DFT results

When Heusler MgNi₂Sn is calculated with SevenNet-l3i5 (machine-learned potential), the unit cell volume (16 atoms) is 233.6 Å³ and the volume per atom is 14.60 Å³.
We ran PET-OMAD-S (machine-learned potential) on GeSi₂N₄ (No. 160) and found that its unit cell volume (hexagonal axes) is 370.4 Å³ and its number of formula units Z is 6.